formula	symmetry	system	theory	result
rhombohedral PbTaNbV2O11	R3m	(0001)-plane biaxial strain: -2%	HSE	calculated band gap 3.83 eV
rhombohedral YTaN2	R-3m	-	HSE	calculated electronic band gap Eg with SOC included 0.00 eV
trigonal K6OSe2	P-3m1	-	r²SCAN+rVV10 shifted to the HSE06 gap	real part of the refractive index at 589 nm with the electric field perpendicular to c 1.93; index of refraction along c at a wavelength of 589 nm 1.96
orthorhombic Cs3Au2I	Immm	-3% uniaxial strain parallel to [001]	r²SCAN	softest optical mode frequency at q = 0 (negative if unstable) 24.54 cm^-1
CoZn13/Ge (111) stack	-	-	r²SCAN	energy per unit interface area 0.74 J/m2
Zn2TiO4	Fd-3m	-	r²SCAN	asymmetry parameter of the electric field gradient at O 0.00; magnitude of CQ(O) 1.32 MHz; highest zero-field quadrupole resonance frequency of the O nuclei 0.395 MHz
orthorhombic DyNiGa	Pnma	-	r²SCAN	electric field gradient Vzz at Ni 4.41 ×10²¹ V/m²; asymmetry parameter of the electric field gradient at Ni 0.40; magnitude of CQ(Ni) 17.3 MHz; highest zero-field quadrupole resonance frequency of the Ni nuclei 8.87 MHz; electric field gradient Vzz at Ga 5.48 ×10²¹ V/m²; asymmetry parameter of the electric field gradient at Ga 0.06
monoclinic IO2	P21/c	-	r²SCAN+rVV10	B/G 1.44; longitudinal sound velocity 3.29 km/s; shear-wave speed cs 1.97 km/s; average sound velocity 2.18 km/s; T_Debye 259 K; κL,min 0.64 W/m-K